Cu6Fe2SnS8 in P-4m2 / r2SCAN / axial strain ε$_{a}$ (%) at a volume strain of 1%: 0.33 / percent expansion of the c axis for 1% volume expansion: 0.33
Pb3SSeTe in P21/m, (110) face, 7.7 Å thick / HSE06 / surface electron affinity χ: 3.2 eV
PdSe$_{6}$I$_{2}$ in P-1 / optB86b-vdW / ΔH$_{f}$: -0.1 eV per atom
Dy$_{5}$Au$_{2}$Bi in I4/mcm / r2SCAN / shear modulus: 26.5 GPa / Young's modulus E: 70.2 GPa / negative ratio of transverse to axial strain: 0.33 / density: 11 g/cm³ / bulk modulus B: 67.2 GPa / universal anisotropy index (5G_V/G$_{R}$ + K$_{V}$/K$_{R}$ − 6): 0.68
ZnSb2O6 in P42/mnm, N on O's site, site 4f at 0.31 0.31 0, in the growth that favours it most / r²SCAN with HSE06 band edges / formation energy at the VBM for charge state +2: 2.69 eV / formation energy at the VBM for charge state 0: 3.33 eV / formation energy at the VBM for charge state -1: 5.80 eV
CaAl$_{2}$Se$_{4}$ in Cccm / HSE06 / theoretical widest gap in the density of states around E$_{F}$: 3.896 eV / theoretical gap between the highest occupied and lowest unoccupied levels: 3.896 eV
Fe2Sn3 in P-4c2 / r2SCAN / number of electrons in occupied 3d states per Fe atom: 6.9 / mean energy of the filled iron 3d states measured from the Fermi level: -2.55 eV / number of electrons in occupied 5s states per Sn atom: 1.5 / mean energy of the filled tin 5s states measured from the Fermi level: -7.46 eV / number of electrons in occupied 5p states per Sn atom: 2.7 / mean energy of the filled tin 5p states measured from the Fermi level: -3.57 eV
monoclinic LiYO$_{2}$ / GW (G₀W₀@r²SCAN) / theoretical lowest direct bandgap: 6.54 eV / spectral weight of the quasiparticle peak at the VBM: 0.78 / Z$_{CBM}$: 0.85 / theoretical band gap with SOC: 6.53 eV / theoretical lowest direct bandgap including spin-orbit interaction: 6.53 eV
SrCaAgGe in F-43m / r2SCAN / shortest Ca–Ag distance: 3.24 Å / shortest Sr–Ge distance: 3.24 Å
La$_{2}$Ni$_{3}$PtSi$_{2}$Ge$_{2}$ in I2$_{1}$2$_{1}$2$_{1}$ / r²SCAN+rVV10 / cell volume per atom: 17 A^3/atom
strontianite (SrCO$_{3}$) / r²SCAN shifted to the HSE06 gap / RI (long-wavelength limit): 1.63 / ε$_{∞}$: 2.67 / index of refraction n for 589 nm light: 1.65 / birefringence Δn at long wavelengths: 0.157 / optical birefringence at 589 nm: 0.165 / Abbe no.: 70 [expt.: refractive index = 1.61 (at 589 nm), size of the birefringence = 0.148 (strontianite, at 589 nm, gamma minus alpha)]
Cs$_{4}$SnS$_{4}$ in P4$_{2}$/nmc / r²SCAN+rVV10 / ΔH$_{f}$: -1.3 eV per atom
Zr2PSeS in P2/m / r²SCAN+D3(BJ) / density: 4.993 g/cm³ / nearest-neighbor distance averaged over all atoms: 2.601 Å / lattice parameter a: 6.406 Å / cell parameter along the b axis: 3.702 Å / c-axis length: 9.326 Å / β (conventional cell): 102.7 deg
Ba$_{2}$GaGeP in P2$_{1}$/m / r²SCAN+rVV10 / B$_{0}$: 33 GPa
Ga_Ge at the NiGe(212)/Ge(001) interface, 1.55×10¹⁴ per cm² / r2SCAN (remark: the contact is strongly strained; an idealized interface; this method failed its lab check) / solute segregation energy ΔE$_{seg}$ referenced to a bulk-like site in Ge: -0.53 eV / energy of segregation to the interface from within NiGe: -0.17 eV / relative solute energy in bulk NiGe (solute in bulk Ge taken as zero): -0.36 eV
Mo$_{3}$PbO$_{8}$ in Immm / SCAN+rVV10 / magnetic moment: 0.3 μ_B/atom
Au$_{3}$InBiSb in Cmmm, 1 + 1 superlattice / SevenNet-0 (machine-learned potential) / ΔH$_{f}$: 0.0 eV per atom
Ti$_{4}$AlGe$_{6}$Si in I-4m2 / PBEsol+DMFT at 600 K with a fixed double counting, paramagnetic / paramagnetic DMFT band gap: 0.0 eV / m*/m$_{band}$ (DMFT): 1.15 / DMFT-calculated electronic heat capacity coefficient per f.u.: 5.9 mJ/(mol K²) / max. local √⟨m_z²⟩ (DMFT): 1.65 Bohr magnetons / maximum persistent local magnetic moment along one axis in the paramagnetic state (DMFT): 0.06 Bohr magnetons
AgHg$_{2}$AlTe$_{4}$ in Pc, temperature: 300, bands: hse06, doping: 19 / Boltzmann transport with scattering in proportion to the density of states (r²SCAN's bands fitted to HSE06's, with spin-orbit coupling) / Seebeck coefficient at 300 K and an electron concentration of 10¹⁹ cm⁻³ (scattering rate proportional to the DOS): -22 uV/K / p-type Seebeck coefficient S (10¹⁹ cm⁻³, 300 K, DOS-proportional scattering): 111 uV/K
LaBiOTe$_{2}$ in P4/nmm / r²SCAN shifted to the HSE06 gap + spin-orbit coupling / ordinary refractive index at 589 nm: 1.63 / refractive index n$_{c}$ at 589 nm: 3.63
Sr$_{2}$SnTe$_{3}$ in Immm, mobile holes (h⁺) / r²SCAN + spin-orbit coupling (remark: The undoped crystal's own electrons and holes change the coefficient by 10 μV/K or more up to 10¹⁸ per cm³ at 900 K, and the second set's often at heavier doping and lower temperature too. Those values hang on the gap, and on giving electrons and holes the same relaxation time. r2SCAN usually makes a gap too narrow. HSE06 gives these bands a gap of 1.56 eV) / Seebeck coefficient at 600 K and a carrier concentration of 1e+18 cm⁻³: 678 uV/K / Seebeck coefficient at 600 K and a carrier concentration of 1e+19 cm⁻³: 480 uV/K / Seebeck coefficient at 600 K and a carrier concentration of 1e+20 cm⁻³: 281 uV/K / Seebeck coefficient at 600 K and a carrier concentration of 1e+21 cm⁻³: 75 uV/K
C$_{6}$H$_{10}$Cl$_{4}$N$_{4}$Pd in P-1 / r²SCAN+D3(BJ) / cell volume per atom: 12 A^3/atom
ZnSbF$_{5}$ in C2/c / r2SCAN / B$_{0}$: 42 GPa
AlSiO$_{3}$ in P-31m / PBEsol+D3(BJ) / hole conductivity effective mass (directional harmonic mean): 0.827 m₀
Tl2Ba4Cu2HgO10 in I4/mmm / r2SCAN / size of the spin moment per copper atom with spin-orbit interaction included: 0.47 Bohr magnetons
monoclinic La$_{2}$SiO$_{5}$(100)/cubic Mg$_{2}$Ge(111) / r²SCAN+rVV10 / work of separation: 1.13 J/m2 / shortest interfacial contact distance: 1.95 Å / interfacial dipole: -1.62 eV
NaLa(O2)2 in P-1 / HSE06 / theoretical energy band gap: 5.3 eV
ordered In$_{0.75}$Ga$_{0.25}$Se$_{0.25}$S$_{0.75}$ in Pm / r2SCAN (remark: without LO-TO splitting) / highest optical phonon frequency at Γ: 344 cm⁻¹
Y3GeC in Cmcm / r2SCAN / plasma frequency ω$_{p}$: 2.71 eV / v$_{F}$,rms: 4.13 ×10⁵ m/s / product of electrical resistivity ρ and carrier mean free path λ: 32.4 ×10⁻¹⁶ Ω m² / minimum plasma frequency: 1.06 eV / maximum Drude plasma frequency: 4.24 eV / best-axis ρλ: 14.7 ×10⁻¹⁶ Ω m²
Ba4GeAsP3 in P-43n, random alloy / r²SCAN+rVV10 / ΔH$_{f}$: -1.2 eV per atom
Pd$_{4}$CoIr$_{7}$ in C2 / rev-vdW-DF2 / magnetic moment: 0.2 μ_B/atom
Hf2Si on ZnO(0001) / r²SCAN with HSE06 band edges (remark: this method failed its lab check) / n-type Schottky barrier height: -0.24 eV / p-type Schottky barrier height: 2.74 eV